Simulation summary

Crystal & Space group & Method & Result \\
\hline
rhombohedral Zn₁₅Au₂Nd₂ & R3̄m, rhombohedral & r2SCAN & unit-cell volume (hexagonal axes, 57 atoms) 928.5 Å³; volume per atom 16.29 Å³ \\
rhombohedral AlGaIn₃N₅ & R3m, rhombohedral & PET-OMat-S (machine-learned potential) & unit cell volume (hexagonal axes) 422.9 Å³; number of formula units Z 3 \\